DFT results

## NaPa3O8 [Pm-3m]
r²SCAN, of the electrons alone, at long wavelengths results
birefringence magnitude: 0.000
n: 2.310

## δ-cadmium(II) iodate
r²SCAN, of the electrons alone, at long wavelengths results
birefringence magnitude: 0.055
n: 2.000

## HgVO3 [P-1]
r²SCAN, of the electrons alone results
birefringence magnitude: 0.462
n: 2.406

## KNaBe2F6 [P1]
r²SCAN, of the electrons alone, at long wavelengths results
birefringence magnitude: 0.006
n: 1.319

## Cs₂KBiBr₆ [P2₁/c, monoclinic]
r²SCAN, of the electrons alone results
birefringence magnitude: 0.019
n: 1.772

## TeO2 [Pmc21]
r²SCAN, of the electrons alone results
birefringence magnitude: 0.218
n: 2.188
measured: TeO2 (phase not stated): refractive index 2.35 (visible); TeO2 (tellurite, Pbca): size of the birefringence 0.35 (single crystal, at 671 nm)

## tungsten(VI) oxytetrabromide [I4, tetragonal]
r²SCAN, of the electrons alone, at long wavelengths results
birefringence magnitude: 0.229
n: 2.467

## TbBiTe₃ [R3̄m, rhombohedral]
r²SCAN, of the electrons alone, at long wavelengths results
birefringence magnitude: 0.910
n: 3.749